Computed values

tetragonal SrS2 in I4/mcm by LDA → unit cell volume (Z = 4) 267.9 Å³
BaF2 in P63/mmc by optB88-vdW → unit cell volume 102.0 Å³, number of atoms in the cell 6